First-principles data

1. CeNiBr6 (P-31m): r2SCAN+U+rVV10 d_NN(Ni–Br) 2.58 angstrom, d_NN(Ce–Br) 2.78 angstrom
2. Te2S3 (P3221): r2SCAN+rVV10 density 4.17 g/cm³, E_hull (compound itself excluded from the hull) 39 meV/atom, energy of cohesion 2.81 eV atom⁻¹
3. CsNb4Br11 (Pmma), substitutional tellurium on the bromine site, site 4j at 0.09 0.5 0.22: r2SCAN+rVV10 with HSE06 band edges ZPL position for hole capture by a center of charge -1 0.92 eV, Franck-Condon shift d_FC for capture of a hole by a center of charge -1 0.28 eV, average phonon energy ⟨ħω⟩ for hole trapping at a defect of charge -1 20 meV, lower bound to the Huang-Rhys S factor for hole capture at a centre in charge state -1 14.0, classical hole capture barrier (q = -1) 0.37 eV, emission maximum assuming radiative hole capture by a center of charge -1 0.64 eV
4. ordered Ba0.8Sr0.2F2 (I4/m), electron transport: r2SCAN with spin–orbit coupling peak thermoelectric power factor per relaxation time at 300 K 3.0 ×10¹⁰ W/(m K² s), peak thermoelectric power factor per relaxation time at 600 K 8.3 ×10¹⁰ W/(m K² s), peak thermoelectric power factor per relaxation time at 900 K 15 ×10¹⁰ W/(m K² s)